DFT results

With r2SCAN meta-GGA, we obtain for Sr3Ga4Ge4 in C2/m a reflectance (450 nm) of 50 %, a reflectance (550 nm) of 48 %, a reflectance (633 nm) of 49 % and a reflectance (650 nm) of 49 %.
Calculations on TiSi3C4 in P-4m2 with MS2 yield a hole mass (harmonic mean over directions) of 0.683 m_e.
Calculations on Sr3Mn2O6 in I4/mmm with r2SCAN+U yield a hole mass (in the ab plane) of 6.7 m_e and a hole mass (along c) of 1.9 m_e.
With r2SCAN meta-GGA, we obtain for Zr3Ta4C7 in R3m (-1.5% biaxial strain in the (0001) plane) a lattice constant a of 3.176 Å, a lattice constant c of 55.98 Å, a density of 11.01 g/cm³, a mean distance to the nearest neighbour of 2.249 Å, a shortest distance from C to its first shell of neighbours of 2.221 Å and a longest distance from C to its first shell of neighbours of 2.332 Å.